First-principles data

BaSm2CuO5 in Pnma
functional: r2SCAN+D4
remark: in its own antiferromagnetic order; 4f moments left out
net magnetic moment: 0.00 μB per formula unit

Na$_{4}$LiCu$_{5}$O$_{6}$F$_{2}$ in P2$_{1}$/m
functional: DFT-r2SCAN
remark: the magnetic order is undecided
total magnetic moment: 2.00 μB/formula unit

RbVCl$_{3}$ in P6$_{3}$/mmc
functional: DFT-HSE06
remark: not the ground state
net moment: 3.0 μB/formula unit

CsK2(CO3)2 in C2/m
functional: DFT-r2SCAN
net moment per formula unit: 1.00 μB

BiIn$_{4}$Se$_{3}$ in I4/mmm
functional: r2SCAN+rVV10
magnetic moment: 0.00 μB/formula unit

ZnSnSe$_{2}$ in Pm
functional: r2SCAN+rVV10
magnetic moment: 0.00 μB per formula unit

Ge$_{2}$MnTe$_{4}$ in R3m
functional: rev-vdW-DF2
remark: another spin order may be lower
magnetic moment: 3.21 μB per formula unit

Bi$_{12}$SiO$_{20}$ in I23
functional: DFT-HSE06
magnetic moment: 0.00 μB per formula unit

CsCl-type ThBi
functional: DFT-PBEsol
magnetic moment: 0.00 μB per formula unit

CuMnSe$_{2}$ in P3m1
functional: DFT-PBE
remark: another spin order may be lower
magnetic moment per formula unit: 4.21 μB

Fe$_{2}$MnPt in Fm$\bar{3}$m
functional: MS-PBEl
remark: another spin order may be lower
magnetic moment: 9.66 μB per formula unit

NaOCN in Pnma
functional: DFT-PBE
magnetic moment: 0.00 μB per formula unit